DFT results

the CsH2PO3 (010) surface [P21/c] was studied in r2SCAN, where its surface IP equals 6.3 eV.
Within PET-OMAD-S (machine-learned potential), K2In [P6/mmm] is found to have an average volume per atom of 38 Å³ per atom.
tetradymite-type Bi2Te2Se was studied in r2SCAN with spin–orbit coupling (remark: The undoped crystal's own electrons and holes change the coefficient by 10 μV/K or more up to 10¹⁸ per cm³ at 300 K, up to 10¹⁹ at 600 K and up to 10²⁰ at 900 K, and the second set's often at heavier doping and lower temperature too. Those values, of which some even have their sign reversed, hang on the gap, and on giving electrons and holes the same relaxation time. r2SCAN usually makes a gap too narrow. HSE06 gives these bands a gap of 0.27 eV), where its intrinsic a-axis conductivity normalised by the relaxation time τ at 300 K equals 0.070 ×10¹⁸ per Ω m s, its intrinsic a-axis conductivity normalised by the relaxation time τ at 600 K equals 1.4 ×10¹⁸ per Ω m s, its intrinsic a-axis conductivity normalised by the relaxation time τ at 900 K equals 4.6 ×10¹⁸ per Ω m s, its undoped electrical conductivity over relaxation time along the c axis at 300 K equals 0.013 ×10¹⁸ per Ω m s, its undoped electrical conductivity over relaxation time along the c axis at 600 K equals 0.28 ×10¹⁸ per Ω m s and its undoped electrical conductivity over relaxation time along the c axis at 900 K equals 0.97 ×10¹⁸ per Ω m s.
AgCuPdF6 [P42nm] was studied in r2SCAN+U, where its Ag local moment equals 0.33 μ_B, its Cu local moment equals 0.77 μ_B and its Pd local moment equals -1.01 μ_B.
Within r2SCAN+rVV10, α-Ta(100)/marcasite-type CuSe2(010) is found to have an interface separation energy of 4.77 J/m^2, a shortest interatomic distance across the interface of 2.61 Å and a contact potential difference of -1.41 eV.
Within r2SCAN with spin–orbit coupling, Sr6Te3SeS2 [C2/m] is found to have a relaxation-time-normalized electrical conductivity of the undoped crystal along its most conductive axis at 900 K of 7.9e-05 ×10¹⁸ per Ω m s, an undoped electrical conductivity normalised by relaxation time τ (second principal axis, 900 K) of 7.7e-05 ×10¹⁸ per Ω m s and a σ3/τ (undoped, 900 K) of 5.8e-05 ×10¹⁸ per Ω m s.
Within r2SCAN, Sr2Ag3Al4Si [P-4m2] is found to have an average QTAIM atomic volume of Sr of 19.2 Å³, an average QTAIM atomic volume of Ag of 29.6 Å³, an average QTAIM atomic volume of Al of 14.7 Å³ and an average QTAIM atomic volume of Si of 28.7 Å³.
A C_Sb center in ordered Ga0.8Al0.2Sb [R3m] (3a site (0, 0, 0.85), most favorable growth conditions for the defect) was studied in r2SCAN+rVV10 with HSE06 band edges, where its formation energy ΔEf with the Fermi level at the center of the bandgap equals 2.14 eV.
MoSe2 [P21/m] was studied in OFR2 (remark: doubtful: the average over energy may be far from the value at the Fermi level itself, and can even change the other way), where its mean density of states in a window of roughly ±0.2 eV centred on EF equals 0.210 states/eV per atom.
Sc4O3N [Pm-3m] (spin-orbit: if heavy) was studied in r2SCAN with the coupling to phonons, where its γ (r2SCAN, with SOC correction if any) equals 9.68 mJ/(mol K²).
The (001) surface of Cs8PdI6 [P4/mmm] was studied in r2SCAN+rVV10, where its E_surf equals 0.3 J/m^2.
ZrIr3 on a Si(111) substrate was studied in r2SCAN with HSE06 band edges (remark: this method failed its lab check), where its electron barrier height equals 0.49 eV and its hole barrier height equals 0.63 eV.
NaBaBSe3 [C2/m] was studied in r2SCAN+rVV10, where its convex hull distance ΔE_hull equals 0.0 meV per atom, its cohesive energy equals 4.22 eV/atom and its D_calc equals 4.37 g/cm3.
Sr2BiBr [R-3m] was studied in r2SCAN with spin–orbit coupling, where its valence-band spin-splitting energy equals 0.00 meV, its linear-in-k valence-band spin-splitting parameter equals 0.00 eV Å, its spin-orbit-induced spin splitting in the conduction band equals 0.00 meV and its conduction band spin splitting parameter αc equals 0.00 eV Å.
Within r2SCAN, a-Fe-Co-B (32 at.% Co and 25 at.% B, balance Fe) (remark: a learned potential made the glass) is found to have a material density of 7.66 g/cm3.
Within r2SCAN, Ta6V5Ru [Immm] is found to have a N(EF) including spin-orbit coupling of 1.18 per eV per atom and an atomisation energy per atom including spin-orbit effects of 6.33 eV/atom.